Computed values

monoclinic La₆GeTe₃S₂ (space group C2/m, No. 12); GGA-PBEsol; cell volume (24 atoms): 703.5 Å³
monoclinic Pb₃Si₃N₈ (space group Pm, No. 6); GGA-PBE; volume of the unit cell: 203.4 Å³; number of atoms in the cell: 14; volume per atom: 14.53 Å³
chalcopyrite zinc silicon arsenide; PET-OMAD-S (machine-learned potential); cell volume (Z = 4): 342.2 Å³
shortite Na₂Ca₂C₃O₉; r²SCAN; unit-cell volume (32 atoms): 385.0 Å³